Simulation summary

formula & space group & system & theory & remark & E$_{C}$ − E$_{D}$ (HSE06) [eV] & HSE06 depth of the defect's deepest level from the nearer band edge [eV] \\
\hline
Ba$_{2}$Y$_{2}$O$_{5}$ & C2/m, no. 12 & point defect F$_{O}$ & a hydrogen-like model (on r2SCAN's band mass) & a hydrogen-like estimate & 0.04 & 0.04 \\